Task: estimate the r²SCAN result for Au5Zn2In (Cmmm).
Answer: NN Au–Zn separation 2.61 Å and NN Au–In separation 2.85 Å

Q: What does r²SCAN give for ZrMnFe (Amm2, no. 38)?
A: The distance between nearest iron atoms is 2.50 Å, the distance between nearest manganese atoms is 2.52 Å, the NN Mn–Fe separation is 2.54 Å and the NN Zr–Mn separation is 2.94 Å.